First-principles data

r²SCAN and r²SCAN+rVV10 run on demicheleite-(I) (bismuth sulfoiodide) finished: high-frequency dielectric constant ε_∞ = 8.65, ionic dielectric constant = 29.8, refractive index n = 2.94, birefringence magnitude = 0.642, below-gap reflectance = 0.243, electronic polarizability α_e = 15.9 Å³ per formula unit
r²SCAN with HSE06 band edges run on SrCuInS3 (space group P21/m), N on S's site, site 2e at 0.56 0.25 0.84, in the growth that favours it most (remark: further charges may be stable) finished: formation energy with the Fermi level at midgap = 2.53 eV
r2SCAN meta-GGA run on ZrAs2 (space group Pnma) finished: ε″ (interband, 3 eV) = 24, ε″ (interband, 5 eV) = 14
r2SCAN meta-GGA run on ScCo4Sn6 (space group I-42m) finished: T_Curie = 51 K, T_MF = 65 K, Curie–Weiss temperature = 65 K, total magnon bandwidth W_mag = 125 meV
r2SCAN meta-GGA run on HfCoPt6 (space group P4/mmm) finished: shortest Pt–Pt distance = 2.76 angstrom, Co–Pt nearest-neighbor distance = 2.77 angstrom, Hf–Pt nearest-neighbor distance = 2.80 angstrom
Boltzmann equation in r²SCAN run on GdSiBO5 (space group P21/c) finished: Wigner coherence term as a fraction of the total lattice thermal conductivity at 300 K (r2SCAN, Boltzmann transport) = 6.84 %, mean relative phonon linewidth at 300 K (BTE, r2SCAN) = 1.20 %
r2SCAN meta-GGA run on neptunium monosulfide (space group Pm-3m) finished: total magnetic moment per atom = 2.47 μ_B/atom
r2SCAN meta-GGA run on Ti3Fe2Zn (space group P4/mmm) finished: bulk elastic modulus = 119 GPa
r²SCAN+rVV10 run on indium tin zinc zirconium oxide glass (Sn/(In+Sn+Zn+Zr) = 0.29, Zn/(In+Sn+Zn+Zr) = 0.29, Zr/(In+Sn+Zn+Zr) = 0.08) (remark: a learned potential made the glass; this method failed its lab check; its conductivities tend to be low) finished: diffuson thermal conductivity (Allen-Feldman) at 300 K = 0.837 W m⁻¹ K⁻¹, heat diffusivity at 300 K = 0.323 mm²/s
r2SCAN meta-GGA run on TiY3N4 (space group Pm) finished: near-Fermi-level density of states (DOS, window half-width ≈ 0.2 eV) = 0.321 states/eV per atom
r²SCAN+rVV10 run on Ba3(BO3)As (space group P63/mmc) finished: lattice thermal conductivity along the a axis at 300 K from the Boltzmann transport equation with r2SCAN = 2.10 W m⁻¹ K⁻¹, BTE-calculated b-direction phonon thermal conductivity κ_ph at 300 K in r2SCAN = 2.10 W m⁻¹ K⁻¹, lattice contribution to the c-axis thermal conductivity at 300 K from Boltzmann transport theory at the r2SCAN level = 1.53 W m⁻¹ K⁻¹, mean free path above which phonons carry half of the heat at 300 K (Boltzmann transport, r²SCAN) = 24.3 nm, mean κ_lat at 300 K with no phonon–isotope scattering (r2SCAN phonon BTE) = 1.99 W m⁻¹ K⁻¹, r2SCAN BTE 4ph share of heat-carrying phonon scattering at T = 300 K = 11.0 %
PBEsol+DMFT run on Zn2Ni12CuAg (space group Cmmm), -2.25% (001) biaxial strain finished: maximum long-time d-shell magnetic moment in the paramagnetic phase = 0.260 μB, largest equal-time local magnetic moment of any d shell = 1.016 μB, quasiparticle mass renormalization = 2.076
r2SCAN meta-GGA run on Zr8FeRh3 (space group C222) finished: formation energy from the elements = -0.43 eV atom⁻¹
r2SCAN meta-GGA run on BaGa4O7 (space group Pmn21) finished: Pugh's ductility index (B/G) = 1.53, P-wave velocity V_P = 3.90 km s⁻¹, transverse speed of sound = 2.30 km s⁻¹, average elastic wave velocity v_m = 2.55 km s⁻¹, Debye temperature θ_D = 313 K, κ_min = 0.80 W m⁻¹ K⁻¹
DFT (PBEsol) run on Ga3PO7 (space group R3m) finished: static dielectric constant ε_0 = 9.6
HSE06 with r²SCAN's spin-orbit shift run on WSe2 on BiOI finished: calculated band gap of the bottom layer = 2.015 eV, calculated band gap of the top layer = 1.720 eV
HSE06 + spin-orbit coupling run on YCuHfS4 (space group Imma) finished: thermopower S (undoped, T = 600 K) = -228 uV/K, thermopower S (undoped, T = 900 K) = -170 uV/K
r2SCAN meta-GGA run on YNi2Al2 (space group I4/mmm) finished: density of states at the Fermi level = 0.65 per eV per atom
r2SCAN meta-GGA run on Ag4TiS5 (space group I4) finished: in-plane (ab) hole effective mass = 0.42 m0, hole mass parallel to the c-axis = 2.7 m0
r2SCAN meta-GGA run on Ir2Ga (space group C2/m) finished: mean ε2 over 800–2500 nm (interband only, no Drude term) = 41
r2SCAN meta-GGA run on V3Rh2Ir (space group Cmmm) finished: DOS(E_F) (with SOC) = 0.86 per eV per atom, atomisation energy per atom including spin-orbit effects = 5.60 eV atom⁻¹
r²SCAN+rVV10 run on TlPdBr3 (space group C2/c) finished: Pd–Br nearest-neighbor distance = 2.45 angstrom, Tl–Br nearest-neighbor distance = 3.29 angstrom
HSE06 hybrid DFT run on DyCuW2O8 (space group P-1), n-type conduction finished: Seebeck coefficient at 600 K and a carrier concentration of 1e+18 cm⁻³ = -692 uV/K, Seebeck coefficient at 600 K and a carrier concentration of 1e+19 cm⁻³ = -494 uV/K, Seebeck coefficient at 600 K and a carrier concentration of 1e+20 cm⁻³ = -298 uV/K, Seebeck coefficient at 600 K and a carrier concentration of 1e+21 cm⁻³ = -120 uV/K
r2SCAN meta-GGA run on V2W3Al (space group C2/m) finished: elastic stiffness C44 = 71.7 GPa, elastic stiffness C55 = 84.3 GPa, elastic stiffness C66 = 112 GPa, elastic stiffness C15 = 4.3 GPa, elastic stiffness C25 = -10.2 GPa, elastic stiffness C35 = -7.4 GPa
r2SCAN meta-GGA run on CsGaGeO4 (space group P63) finished: electron effective mass in the ab plane = 0.41 m0, electron m* (∥ c) = 0.38 m0
r2SCAN meta-GGA run on Sr5Si4 (space group C2/m) finished: formation energy from the elements = -0.49 eV atom⁻¹
r2SCAN meta-GGA run on Sr3Ni2 (space group Cmmm) finished: ε″ (interband, 0.5 eV) = 38, ε″ (interband, 0.75 eV) = 34, ε″ (interband, 1 eV) = 26, ε″ (interband, 1.25 eV) = 16, ε″ (interband, 1.5 eV) = 14, ε″ (interband, 2 eV) = 13
PBEsol+D3(BJ) run on CdZn3Se3Te (space group R3m) finished: formation energy from the elements = -0.48 eV atom⁻¹
r2SCAN meta-GGA run on Pd5Cu (space group Cmmm) finished: saturation magnetization = 0.094 T, DOS spin polarization at E_F = -6 %
r2SCAN meta-GGA run on antimony pentoxide (space group Cmmm) finished: E above hull = 90 meV/atom, E_coh = 4.08 eV atom⁻¹, mass per unit volume = 5.67 g/cc, SOC-corrected formation energy = -1.313 eV atom⁻¹; vs experimental value: Sb2O5 (C2/c): density 6.7 g/cm³, formation enthalpy -234 kcal/mol, or -1.45 eV/atom (298 K); Sb2O5 (cubic): cohesive energy 4.0952 eV per atom (0 K)
r²SCAN+U run on Ba2CoF6 (space group Cmce) (remark: without LO-TO splitting) finished: highest Γ-point phonon frequency = 440 1/cm
r2SCAN meta-GGA run on La2ZnIrO6 (space group R-3), Ir-193 Moessbauer spectrometry finished: Ir isomer shift relative to Ir metal = -0.99 mm/s